DFT results

compound & space group & case & functional & result \\
\hline
rhombohedral SrSiF6 (strontium hexafluorosilicate) & R-3 & - & GGA-PBEsol & density 3.163 g/cm³; mean distance to the nearest neighbour 1.787 Å; lattice constant a 5.428 Å; lattice constant c 14.18 Å; mean distance from the Si site to its 6 nearest neighbours 1.698 Å \\
monoclinic Sr2CN2ClBr & Cm & - & HSE & lowest optical phonon at the zone centre (negative if imaginary) 79.62 cm⁻¹ \\
Ti5Zn & P-62m & - & r²SCAN & log moment slope with log volume 24.6; hydrostatic bulk modulus 115 GPa \\
orthorhombic MgCd2S3 & Immm & (010) face, slab thickness = 10.7 Å & WC & calculated smallest direct gap 1.119 eV \\